DFT results

cesium protactinium uranium oxide (Cs3PaU2O9) (space group P-3m1, No. 164) was studied in r2SCAN, where its U-projected spin moment magnitude from a calculation with spin-orbit coupling equals 0.87 Bohr magnetons.